Compound & Symmetry & Case & Method & Result \\
\hline
CaZnGa2Al & I-4m2 & +1.5% biaxial strain in the (001) plane & r²SCAN & lowest ω_opt(Γ) (< 0 if imaginary) 81.70 cm⁻¹ \\
IrMgZn₂ & P4/mmm & - & vdW-DF-cx & lowest ω_opt(Γ) (< 0 if imaginary) 124.3 cm⁻¹ \\
Li3ScAs2 & P-3m1 & - & HSE & lowest ω_opt(Γ) (< 0 if imaginary) 136.2 cm⁻¹ \\
AgCdCuGeSe₄ & I-4 & - & r²SCAN & lowest ω_opt(Γ) (< 0 if imaginary) 34.12 cm⁻¹ \\
ordered Ga₀.₂Al₀.₈P₀.₆As₀.₄ & R3m & - & GGA-PBEsol & lowest ω_opt(Γ) (< 0 if imaginary) 53.14 cm⁻¹ \\
Ba₄PoTe₃ & Pm-3m & - & r2SCAN+D4 & lowest ω_opt(Γ) (< 0 if imaginary) 38.09 cm⁻¹; mean high-frequency relative permittivity 5.514; n_avg (long-wavelength limit, mean over directions) 2.348; optical anisotropy Δn (ne − no) 0.000 \\
ordered Sn₀.₃₇₅Ge₀.₃₇₅Si₀.₂₅ & P3m1 & - & GGA-PBEsol & lowest ω_opt(Γ) (< 0 if imaginary) 36.19 cm⁻¹ \\
Al₂NP & Pmc2₁ & under 8 GPa pressure & GGA-PBEsol & lowest ω_opt(Γ) (< 0 if imaginary) 116.0 cm⁻¹; isotropic average of the lattice thermal conductivity tensor at room temperature 50.15 W m-1 K-1; orientation-averaged phonon thermal conductivity at room temperature for isotopically pure material 50.16 W m-1 K-1 \\
ZrTaRu2 & P4/mmm & - & rev-vdW-DF2 & lowest ω_opt(Γ) (< 0 if imaginary) 83.42 cm⁻¹ \\
NaInRuH6 & P312 & - & r²SCAN & lowest ω_opt(Γ) (< 0 if imaginary) 108.8 cm⁻¹; mean high-frequency relative permittivity 4.399; n_avg (long-wavelength limit, mean over directions) 2.098; optical anisotropy Δn (ne − no) -0.553 \\
AuO₂Sr & P4/mmm & - & PET-OMAD-S (machine-learned potential) & lowest ω_opt(Γ) (< 0 if imaginary) 15.40 cm⁻¹ \\
ZrSnPtTe6 & Cm & - & r2SCAN+D3(BJ) & lowest ω_opt(Γ) (< 0 if imaginary) 41.56 cm⁻¹ \\
NiV & Cmmm & in the unit cell of VRh & r²SCAN & lowest ω_opt(Γ) (< 0 if imaginary) 85.91 cm⁻¹ \\
Gd2AsO2 & I4/mmm & - & r²SCAN & lowest ω_opt(Γ) (< 0 if imaginary) 68.57 cm⁻¹ \\
CsNO₂ & Imm2 & - & Hartree-Fock & lowest ω_opt(Γ) (< 0 if imaginary) 68.33 cm⁻¹ \\
Ga₂Mg₅Ti & C222 & - & r²SCAN & lowest ω_opt(Γ) (< 0 if imaginary) 69.82 cm⁻¹ \\